compound & symmetry & theory & remark & result \\
\hline
monoclinic GaAlNSb & Cc, monoclinic & hybrid DFT (HSE06) & - & cell volume 285.0 Å³; number of atoms in the cell 16 \\
tetragonal NbW2 & I4/mmm, tetragonal & revPBE & - & unit cell volume (6 atoms) 101.0 Å³ \\
orthorhombic NaRhTl2 & Cmcm, orthorhombic & DFT (r2SCAN) & - & unit cell volume (16 atoms) 365.3 Å³ \\
rhombohedral HfZr3Se8 & R-3m, rhombohedral & HSE06+D3(BJ) & - & volume of the unit cell (hexagonal axes) 878.2 Å³; number of formula units Z 3; volume per atom 24.39 Å³ \\
trigonal NiCuSb2 & P-3m1, trigonal & DFT (r2SCAN) & - & unit cell volume (4 atoms) 73.12 Å³; volume per atom 18.28 Å³ \\
HfCr2N & Cmmm & mBEEF & - & volume of the conventional unit cell (Z = 2) 95.82 Å³ \\
trigonal Nb3CrAl2Si2 & P3m1, trigonal & DFT (r2SCAN) & - & conventional cell volume (Z = 1) 134.3 Å³ \\
monoclinic IrPt3Si4 & Pm, monoclinic & PET-OMat-S (machine-learned potential) & - & cell volume V 120.5 Å³; number of formula units Z 1; volume per atom 15.07 Å³ \\
HfZrO4 & R-3m, rhombohedral & DFT (PBEsol) & - & conventional cell volume (hexagonal axes) 192.9 Å³; number of atoms in the cell 18 \\
monoclinic YBr3(ClO2)2 & P2/c, monoclinic & r²SCAN+rVV10 & - & unit-cell volume (20 atoms) 415.0 Å³ \\
MgYCu & P-62m & hybrid DFT (HSE06) & - & cell volume 195.7 Å³; number of atoms in the cell 9 \\
tetragonal Tm5Co2Ag & I4/mcm, tetragonal & DFT (r2SCAN) & - & unit cell volume 707.8 Å³; number of formula units Z 4 \\
ZrTl6 & Fm-3m & hybrid DFT (HSE06) & - & conventional cell volume (28 atoms) 786.6 Å³; volume per atom 28.09 Å³ \\
FeNiAu2 & P4mm & optPBE-vdW & - & unit cell volume (4 atoms) 60.15 Å³ \\
Ba3Au & Cmcm & PET-OMAD-S (machine-learned potential) & doubtful: it relaxed to a cell whose proportions differ from the given one's by over 8% & cell volume 703.7 Å³; number of formula units Z 4; volume per atom 43.98 Å³ \\
La2AsSb & R-3m & DFT (PBEsol) & - & cell volume (hexagonal axes, 12 atoms) 371.2 Å³ \\
rhombohedral Ta3NbC4 & R-3m, rhombohedral & PET-MAD-S 1.6 (machine-learned potential) & - & unit-cell volume (hexagonal axes) 267.7 Å³; number of formula units Z 3; volume per atom 11.16 Å³ \\
trigonal ReMo2S3Se3 & P3m1, trigonal & rev-vdW-DF2 & - & conventional cell volume 170.1 Å³; number of atoms in the cell 9 \\
orthorhombic NbRuGe & Ima2, orthorhombic & DFT (r2SCAN) & - & volume of the conventional unit cell (36 atoms) 552.2 Å³ \\
tetragonal SrMgAuGe2 & I-4m2, tetragonal & hybrid DFT (HSE06) & - & unit cell volume (Z = 2) 218.0 Å³ \\
SrIr2P2 & P3221 & r²SCAN+rVV10 & - & unit-cell volume (15 atoms) 276.1 Å³ \\
LiCr3TeO8 & R3m & r²SCAN+U & - & unit cell volume (hexagonal axes) 444.6 Å³; number of atoms in the cell 39 \\
WRuCoAl & Pmmm & DFT (PBEsol) & - & unit cell volume (4 atoms) 53.41 Å³ \\
cubic Be4SO7 & F-43m, cubic & DFT (r2SCAN) & - & volume of the unit cell 376.8 Å³; number of formula units Z 4 \\